Calculated properties

When Mo4GaPbC2 (P-6m2) is calculated with PET-MAD-S 1.6 (machine-learned potential), the conventional cell volume (Z = 1) is 114.3 Å³ and the volume per atom is 14.29 Å³.